Simulation summary

the study of a defect in HSE06 (on r2SCAN's structures) gives F on O's site in HoMoO4Cl (C2/m) (remark: 4f levels left out) a defect's deepest level by HSE06, from the nearer band edge of 1.31 eV and a dopant donor level below the conduction-band bottom, by HSE06 of 1.31 eV.